Computed values

Co2SbTe (space group P-6m2)
functional: DFT-r2SCAN
magnetic Curie temperature: 576 K
mean-field ordering temperature: 744 K
Curie–Weiss temperature: 744 K
energy width of the spin-wave spectrum: 673 meV